Computed values

Formula & Space group & Theory & Result \\
\hline
SnNi9V2 & P4/mmm, No. 123 & r2SCAN & energy above hull 34 meV/atom; cohesive energy 4.70 eV/atom; states at Fermi level 0.70 per eV per atom; unenhanced Sommerfeld coefficient 19.8 mJ/(mol K²); density 9.04 g/cm³; formation energy with spin-orbit coupling -0.160 eV/atom \\
CrNa6H8 & Fm-3m, No. 225 & r2SCAN & energy above hull 45 meV/atom; cohesive energy 2.13 eV/atom; states at Fermi level 0.05 per eV per atom; unenhanced Sommerfeld coefficient 1.6 mJ/(mol K²); density 1.61 g/cm³ \\
InAu3Ag3 & P6_3/m, No. 176 & r2SCAN & energy above hull 46 meV/atom; cohesive energy 3.12 eV/atom; states at Fermi level 0.25 per eV per atom; unenhanced Sommerfeld coefficient 4.13 mJ/(mol K²); density 13.64 g/cm³; formation energy with spin-orbit coupling -0.082 eV/atom \\
Sc6BiO12 & R-3, No. 148 & r2SCAN & energy above hull 73 meV/atom; cohesive energy 6.33 eV/atom; states at Fermi level 0.38 per eV per atom; unenhanced Sommerfeld coefficient 17.1 mJ/(mol K²); density 4.98 g/cm³; formation energy with spin-orbit coupling -3.123 eV/atom \\
In4Pd4Ba3 & Immm, No. 71 & r2SCAN & energy above hull 6 meV/atom; cohesive energy 3.60 eV/atom; states at Fermi level 0.39 per eV per atom; unenhanced Sommerfeld coefficient 10.0 mJ/(mol K²); density 7.62 g/cm³ \\
PdY2La & Cmcm, No. 63 & r2SCAN & energy above hull 34 meV/atom; cohesive energy 4.50 eV/atom; states at Fermi level 0.92 per eV per atom; unenhanced Sommerfeld coefficient 8.64 mJ/(mol K²); density 5.89 g/cm³ \\
Cu5La4Sb8 & P4mm, No. 99 & r2SCAN & energy above hull 25 meV/atom; cohesive energy 4.03 eV/atom; states at Fermi level 0.20 per eV per atom; unenhanced Sommerfeld coefficient 8.2 mJ/(mol K²); density 7.45 g/cm³; formation energy with spin-orbit coupling -0.760 eV/atom \\
GaAuSc & Pnma, No. 62 & r2SCAN & energy above hull 0.0 meV/atom; cohesive energy 4.23 eV/atom; states at Fermi level 0.38 per eV per atom; unenhanced Sommerfeld coefficient 2.67 mJ/(mol K²); density 9.43 g/cm³; formation energy with spin-orbit coupling -0.835 eV/atom \\
SnRh4Sc3 & R-3m, No. 166 & r2SCAN & energy above hull 17 meV/atom; cohesive energy 5.63 eV/atom; states at Fermi level 0.76 per eV per atom; unenhanced Sommerfeld coefficient 14.40 mJ/(mol K²); density 8.38 g/cm³; formation energy with spin-orbit coupling -0.987 eV/atom \\
MnZr2S4 & C2/m & r2SCAN & energy above hull 30 meV/atom; cohesive energy 5.40 eV/atom; states at Fermi level 0.29 per eV per atom; unenhanced Sommerfeld coefficient 4.83 mJ/(mol K²); density 4.41 g/cm³ \\
V4InSe8 & R-3m, No. 166 & r2SCAN & energy above hull 94 meV/atom; cohesive energy 4.01 eV/atom; states at Fermi level 0.40 per eV per atom; unenhanced Sommerfeld coefficient 12.3 mJ/(mol K²); density 5.31 g/cm³ \\
Pd12FeCr3 & P4/mmm, No. 123 & r2SCAN & energy above hull 7 meV/atom; cohesive energy 4.17 eV/atom; states at Fermi level 1.19 per eV per atom; unenhanced Sommerfeld coefficient 44.8 mJ/(mol K²); density 10.53 g/cm³ \\